DFT results

At the r²SCAN level, the vanadium chromium silicide V6Cr5Si (space group Immm, orthorhombic) shows a minimum V–Cr interatomic distance of 2.50 Å and a minimum V–Si interatomic distance of 2.57 Å. At the r²SCAN level, the silver nickel rhodium fluoride Ag2NiRhF8 (space group P2/m, monoclinic) shows a magnetisation μ0M of 0.070 T and a spin polarisation P(EF) of 99 %. At the r2SCAN, with independent particles level, the Y-Cu compound YCu3 (space group Cmcm, orthorhombic) shows a film extinction coefficient at 365 nm of 2.50 and a real part of the film's complex refractive index at 365 nm of 1.88. According to r2SCAN+U, VNaRb2OF5 (space group I4mm, tetragonal) has a DOS effective mass md* of the conduction band of 11 m₀, an effective density of states in the conduction band at 300 K of 9e+20 cm^-3, an energy difference from the first conduction band to the next with the same spin of 0.00 eV, an energy offset to the CBM of the other spin channel of 0.79 eV, an effective mass of holes of 19 m₀ and a density of states effective mass of holes of 13 m₀. At the r²SCAN level, Zr2Y2O5S2 (space group I4/mmm, tetragonal) shows a Bader volume averaged over Y sites of 13.2 Å^3, a Bader volume averaged over Zr sites of 11.0 Å^3, a Bader volume averaged over O sites of 16.2 Å^3 and a Bader volume averaged over S sites of 25.1 Å^3. According to r2SCAN+U, AlTiO3 (space group P1) has an elastic constant C44 of 102 GPa, an elastic constant C55 of 121 GPa, an elastic constant C66 of 123 GPa, an elastic constant C14 of -1.7 GPa, an elastic constant C15 of 22.9 GPa and an elastic constant C16 of -10.1 GPa. At the r²SCAN level, the strontium lanthanum boride SrLa2B18 (space group P4/mmm, tetragonal) shows a reflectivity at 450 nm of 27 %, a reflectivity at 550 nm of 25 %, a reflectivity at 633 nm of 15 % and a reflectivity at 650 nm of 13 %. At the HSE06 with spin–orbit coupling level, hole transport in calcium carbonate-IIIb shows a Seebeck coefficient at 600 K and a carrier concentration of 1e+18 cm⁻³ of 761 μV/K, a Seebeck coefficient at 600 K and a carrier concentration of 1e+19 cm⁻³ of 563 μV/K, a Seebeck coefficient at 600 K and a carrier concentration of 1e+20 cm⁻³ of 365 μV/K and a Seebeck coefficient at 600 K and a carrier concentration of 1e+21 cm⁻³ of 169 μV/K. According to r²SCAN, the thallium strontium zinc fluoride Tl4SrZn3F12 (space group Im-3m, cubic) has a mean Bader charge on thallium atoms of 0.88 e, a mean Bader charge on strontium atoms of 1.68 e, a mean Bader charge on zinc atoms of 1.51 e and a mean Bader charge on fluorine atoms of -0.81 e. According to HSE06, interstitial Pr in Pr2O2Te (space group I4/mmm) (remark: further charges may be stable; 4f levels left out) has a (+2/+3) level relative to the valence band maximum of 1.15 eV, a (+2/+3) level's depth below the conduction band minimum of 1.21 eV, a (+1/+2) level relative to the valence band maximum of 1.27 eV, a (+1/+2) level's depth below the conduction band minimum of 1.10 eV, a (-1/+1) level relative to the valence band maximum of 2.00 eV and a (-1/+1) level's depth below the conduction band minimum of 0.36 eV. At the a dielectric-dependent hybrid with spin–orbit coupling level, BaTiO3/PbHf0.75Sn0.25O3 on BiScO3(001) (remark: this method failed a lab check: barrier for electrons) shows a conduction band lineup (PbHf0.75Sn0.25O3 measured from BaTiO3) of 0.376 eV. At the r2SCAN+U level, the calcium magnesium vanadium fluoride CaMgVF6 (space group P-31c, trigonal) shows an E_f of -3.67 eV/atom. At the r2SCAN+rVV10 level, PtGeSeS2 (20-1) (space group C2/m, monoclinic) (Se-terminated, with Pt beneath) shows a shift of the outer Se atoms toward the vacuum, relative to the slab midplane of -0.02 Å. At the r²SCAN level, the Pd-Pt-Ag compound Pd5Pt2Ag2 (space group P-1, triclinic) shows a Pd spin moment magnitude (with SOC) of 0.07 Bohr magnetons, a Pt spin moment magnitude (with SOC) of 0.08 Bohr magnetons and a net spin moment with SOC of 0.48 μB per formula unit. According to r2SCAN+rVV10, the MgAl2O4(100)/BaHfN2(001) interface has a shortest interfacial contact distance of 1.85 Å. At the GGA-PBEsol level, the nickel beryllium silicide Ni2Be3Si (space group P-3m1, trigonal) shows a D_calc of 5.18 g/cm^3, an energy relative to competing phases of 42 meV per atom and an electronic DOS g(EF) of 0.25 per eV per atom. According to r²SCAN, MgKP3O9 (space group R3, rhombohedral) has a magnitude of e²qQ/h at the Mg site of 0.838 MHz, a highest NQR transition frequency for Mg of 0.251 MHz, a main component Vzz of the EFG tensor at P of -8.33 ×10²¹ V/m² and an EFG asymmetry (P) of 0.45. According to r²SCAN, Sc3Ti2NbN6 (space group C2/m) has an elastic constant C11 of 499 GPa, an elastic constant C12 of 133 GPa, an elastic constant C13 of 142 GPa, an elastic constant C22 of 500 GPa, an elastic constant C23 of 144 GPa and an elastic constant C33 of 495 GPa. At the r2SCAN with HSE06 band edges level, CoPt on an a-ZrO2 substrate (remark: a learned potential made the glass; doubtful) shows a hole barrier height of 3.10 eV. According to r²SCAN, the calcium platinum nitride Ca6Pt2N (space group P2_1/c, monoclinic) has a free-carrier plasma frequency of 2.01 eV, a Fermi-surface rms average of vF of 2.98 ×10⁵ m/s, a figure of merit ρ0λ of 39.1 ×10⁻¹⁶ Ω m², a smallest intraband plasma frequency of 1.75 eV, a maximum plasma frequency of 2.42 eV and a product of resistivity and electron mean free path along the most favourable axis of 29.4 ×10⁻¹⁶ Ω m². At the HSE06 level, interstitial H in Zn3BeS4 (space group I-42m) shows a (-1/+1) level relative to the valence band maximum of 2.18 eV and a (-1/+1) level's depth below the conduction band minimum of 1.82 eV. At the r²SCAN level, YbBeF4 (space group P21/c) shows a DOS effective mass md* of the conduction band of 0.55 m₀, an effective density of states in the conduction band at 300 K of 1e+19 cm^-3, a splitting between the lowest and second-lowest conduction bands of 2.32 eV and a splitting of the top two valence bands of 0.00 eV. At the r²SCAN level, La4GaCBi (space group Cmcm, orthorhombic) shows an E_f of -0.62 eV/atom. According to r²SCAN, the Nb-Rh-Zn compound Nb4Rh5Zn (space group P4/mmm, tetragonal) has a density of electronic states at εF of 0.76 per eV per atom. According to r2SCAN+rVV10, Mg4TeSe3 (space group R3m) has an electron effective mass of 0.22 m₀. At the r2SCAN with spin–orbit coupling level, conduction electrons in Ag2TeSe2S (space group Cc, monoclinic) (remark: The undoped crystal's own electrons and holes change the coefficient by 10 μV/K or more up to 10¹⁹ per cm³ at 900 K, and the second set's often at heavier doping and lower temperature too. Those values hang on the gap, and on giving electrons and holes the same relaxation time. r2SCAN usually makes a gap too narrow. HSE06 gives these bands a gap of 1.24 eV) shows a Seebeck coefficient at 600 K and a carrier concentration of 1e+18 cm⁻³ of -601 μV/K, a Seebeck coefficient at 600 K and a carrier concentration of 1e+19 cm⁻³ of -414 μV/K, a Seebeck coefficient at 600 K and a carrier concentration of 1e+20 cm⁻³ of -233 μV/K and a Seebeck coefficient at 600 K and a carrier concentration of 1e+21 cm⁻³ of -90 μV/K. According to r2SCAN+U, the barium vanadium oxide BaV4O8 (space group C2/m, monoclinic) has a formation energy relative to the convex hull of 93 meV per atom and a D_calc of 4.11 g/cm^3. According to r²SCAN, LaPd2Ag3 (space group P6/mmm) has a bulk resistivity times mean free path along the axis where the product is largest of 29.8 ×10⁻¹⁶ Ω m². According to Boltzmann equation in r2SCAN+rVV10, ordered CdSb0.5As0.5 (space group Pca2_1, orthorhombic) (temperature: 300) has an average lattice thermal conductivity at 300 K from the Boltzmann transport equation with r2SCAN of 1.10 W m⁻¹ K⁻¹, a 300 K lattice thermal conductivity (LTC) in the lowest-κ direction from r2SCAN Boltzmann transport calculations of 1.00 W m⁻¹ K⁻¹, a lattice thermal conductivity anisotropy ratio κ_max/κ_min at 300 K (BTE, r2SCAN) of 1.28, an average phonon broadening relative to mode frequency at 300 K from the BTE with the r2SCAN functional of 4.06 % and an off-diagonal share of the lattice thermal conductivity at 300 K from r2SCAN Boltzmann transport of 11.80 %. At the r²SCAN level, the Ca-Pd-Sn compound Ca2Pd4Sn3 (space group Cmce, orthorhombic) shows a mean atomic volume of 20.7 Å³ per atom. At the r²SCAN level, ScAgBaSeS2 (space group Cmcm, orthorhombic) shows a DOS effective mass md* of the conduction band of 1.2 m₀, an effective density of states in the conduction band at 300 K of 3.5e+19 cm^-3, a splitting between the lowest and second-lowest conduction bands of 0.08 eV, an effective mass of holes of 0.84 m₀, a density of states effective mass of holes of 1.1 m₀ and a hole effective density of states (Nv) at 300 K of 2.9e+19 cm^-3. According to HISS, the Mg-Nb-Ir compound MgNb2Ir3 (space group P4/mmm, tetragonal) has a softest optical mode frequency at q = 0 (negative if unstable) of 76.00 1/cm.